Simulation summary

Bi2Ti4O11 [C2/c] was studied in r2SCAN, where its unit cell volume equals 836.4 Å³, its number of atoms in the cell equals 68 and its volume per atom equals 12.30 Å³.

Within GFN1-xTB (tight binding), ordered Si0.125Ge0.875 [#115] is found to have a unit-cell volume of 192.4 Å³, a number of atoms in the cell of 8 and a volume per atom of 24.05 Å³.

Within r2SCAN+rVV10, Cs2MgU2Te6 [#12] is found to have a conventional cell volume of 904.6 Å³ and a number of formula units Z of 2.

TaN [#194] was studied in r2SCAN, where its unit cell volume (Z = 2) equals 42.60 Å³ and its volume per atom equals 10.65 Å³.

ordered FeGa0.5Al0.5 [#123] was studied in MACE-MPA-0 (machine-learned potential), where its unit cell volume (4 atoms) equals 48.33 Å³.

Within PBE, Cd2SSe [P4/mmm] is found to have a conventional cell volume (4 atoms) of 89.26 Å³ and a volume per atom of 22.32 Å³.

MoVC [#156] was studied in PET-OMat-S (machine-learned potential), where its volume of the conventional unit cell (Z = 1) equals 35.31 Å³ and its volume per atom equals 11.77 Å³.

Within PET-OMAD-S (machine-learned potential), ordered Pd2Ge0.5Si0.5 [#174] is found to have a conventional cell volume of 256.8 Å³, a number of atoms in the cell of 18 and a volume per atom of 14.27 Å³.

Ba2SrAl2SnO9 [P-3m1] was studied in r2SCAN, where its volume of the conventional unit cell equals 185.8 Å³, its number of atoms in the cell equals 15 and its volume per atom equals 12.39 Å³.

YSc2AlC [P4/mmm] was studied in vdW-DF2, where its cell volume V (Z = 1) equals 104.4 Å³.

La3BC3 [#123] was studied in r2SCAN, where its conventional cell volume equals 131.1 Å³, its number of formula units Z equals 1 and its volume per atom equals 18.73 Å³.

NiTa2Se7 [#12] was studied in r2SCAN, where its volume of the conventional unit cell (Z = 4) equals 910.0 Å³ and its volume per atom equals 22.75 Å³.

Within PBEsol, Rb [Im-3m] is found to have a unit cell volume of 173.0 Å³ and a number of atoms in the cell of 2.

Within HSE06, Mo2CSi [#31] is found to have a volume of the conventional unit cell of 101.0 Å³, a number of formula units Z of 2 and a volume per atom of 12.63 Å³.

hexagonal-diamond Ge was studied in PBE, where its volume of the conventional unit cell (4 atoms) equals 96.67 Å³.

Pt6Al3In5Si [#146] was studied in r2SCAN, where its conventional cell volume (hexagonal axes, 45 atoms) equals 824.3 Å³.

Within PBE, Zn4SeS3 [#215] is found to have a unit-cell volume of 168.0 Å³ and a number of formula units Z of 1.

Ca3AgO4 [#221] was studied in r2SCAN, where its unit cell volume equals 106.8 Å³ and its number of formula units Z equals 1.

B1 ZrN was studied in LDA, where its unit cell volume (Z = 4) equals 92.99 Å³ and its volume per atom equals 11.62 Å³.

Within PBEsol, rock-salt AgF [#225] is found to have a volume of the conventional unit cell of 117.1 Å³ and a number of atoms in the cell of 8.

Sr2Ni3 [#164] was studied in PBEsol, where its volume of the unit cell equals 121.3 Å³ and its number of atoms in the cell equals 5.

CaCrF6 [#148] was studied in r2SCAN+U, where its volume of the conventional unit cell (hexagonal axes) equals 342.7 Å³ and its number of atoms in the cell equals 24.

SnPt2S4Se2 [#156] was studied in r2SCAN+D3(BJ), where its cell volume V equals 188.2 Å³ and its number of formula units Z equals 1.

BaScGa2 [P4/mmm] was studied in r2SCAN, where its volume of the unit cell equals 100.2 Å³ and its number of atoms in the cell equals 4.

Within r2SCAN, NbSiSb [#129] is found to have a volume of the conventional unit cell of 109.7 Å³ and a number of atoms in the cell of 6.

CuInZrSe3 [P21/m] was studied in PBEsol, where its unit cell volume (Z = 2) equals 277.3 Å³.

MoC2 [#180] was studied in r2SCAN, where its volume of the unit cell equals 78.80 Å³ and its number of atoms in the cell equals 9.

Cu2Au2O3 [#141] was studied in r2SCAN+rVV10, where its volume of the conventional unit cell equals 367.1 Å³ and its number of formula units Z equals 4.

Within r2SCAN+rVV10, CsBiHgTe3 [#63] is found to have a cell volume of 894.0 Å³ and a number of formula units Z of 4.

RbAuS [Cmcm] was studied in r2SCAN, where its unit cell volume (Z = 4) equals 366.2 Å³.

Within r2SCAN+rVV10, Ca4Al2Si2O11 [#167] is found to have a unit-cell volume (hexagonal axes) of 1218 Å³ and a number of atoms in the cell of 114.

TaNbAl6 [C2/m] was studied in r2SCAN, where its unit-cell volume (32 atoms) equals 501.3 Å³.